Formula; Symmetry; System; Functional; Remark; Result
CaTa6O16; Pm; -; r2SCAN; -; net spin moment 0.00 Bohr magnetons per atom
interface of Zn0.6875Cd0.3125S0.3125Se0.6875 with GaAs0.125P0.5Sb0.375, coherently strained to (110)-oriented Ge; -; -; HSE06 with spin–orbit coupling; this method failed a lab check: barrier for electrons; conduction band discontinuity ΔEc (positive if higher in GaAs0.125P0.5Sb0.375) 0.413 eV
rock-salt CdS; Fm-3m; In on Cd's site, in the growth that favours it most; r²SCAN with HSE06 band edges; Its formation energy is below zero at every Fermi level, so either the crystal takes up this defect in bulk, or a competing phase that would limit it isn't listed; "E_f(q = +1, EF = E_VBM) -1.44 eV; E_f(q = 0, EF = E_VBM) -0.20 eV"
La2Ir; P-3m1; -; r²SCAN+rVV10; -; "La-5d N(EF) per eV per La atom 0.81; La-4f N(EF) per eV per La atom 0.061; Ir-5d N(EF) per eV per Ir atom 0.10"